First-principles data

1. Ba2Pd2Si3Ge3 (space group C2): HISS cell volume 409.1 Å³, number of formula units Z 2
2. ZrAu2 (space group I4/mmm): DFT (PBEsol) cell volume (Z = 2) 109.5 Å³, volume per atom 18.26 Å³
3. C1 Mn3 Nb3 (space group I41md, no. 109): DFT (r2SCAN) cell volume 801.9 Å³, number of formula units Z 8
4. Ca1 S4 Y2 (space group Cmcm, no. 63): DFT (r2SCAN) cell volume (28 atoms) 666.7 Å³, volume per atom 23.81 Å³
5. O1 Sr2 Te1 (space group R-3m, no. 166): PET-MAD-S 1.6 (machine-learned potential) cell volume (hexagonal axes) 311.3 Å³, number of formula units Z 3
6. Ca1 Na1 O9 P3 (space group P-1, no. 2): DFT (r2SCAN) cell volume (Z = 2) 348.6 Å³
7. Hg2 Pb4 Sn1 Te8 Zn1 (space group C2/m, no. 12): DFT (PBEsol) cell volume (32 atoms) 962.2 Å³
8. Cd1 Se2 Zn1 (space group P-4m2, no. 115): r2SCAN+rVV10 cell volume 101.0 Å³, number of formula units Z 1, volume per atom 25.26 Å³
9. Cr2 Mo1 N4 W1 (space group Cm, no. 8): DFT (PBE) cell volume 147.8 Å³, number of formula units Z 2
10. Ag4Sn (space group I4/m): r2SCAN+rVV10 cell volume (10 atoms) 181.0 Å³, volume per atom 18.10 Å³
11. NiAg (space group R-3m): MACE-MPA-0 (machine-learned potential) cell volume (hexagonal axes, Z = 3) 87.18 Å³
12. C1 N1 Nb2 (space group Imma, no. 74): DFT (PBE) cell volume 354.3 Å³, number of formula units Z 8, volume per atom 11.07 Å³
13. HfMnRh2 (space group Fm-3m): DFT (r2SCAN) cell volume (16 atoms) 249.6 Å³
14. Al1 As3 Ga2 (space group Imm2, no. 44): GFN1-xTB (tight binding) cell volume 278.4 Å³, number of atoms in the cell 12
15. rock-salt TiC (space group Fm-3m, no. 225): DFT (PBEsol) cell volume (8 atoms) 79.39 Å³
16. Ga1 Se1 Sn1 (space group P-3m1, no. 164): rev-vdW-DF2 cell volume (6 atoms) 158.9 Å³, volume per atom 26.49 Å³